Simulation summary

Sn2Mn2Sm in I4/mmm, #139 / HSE06 (remark: not the ground state) / total magnetic moment: 14.13 μB per formula unit
PtMnGe in P63/mmc, #194 / HSE06 / magnetic moment: 4.18 μB/formula unit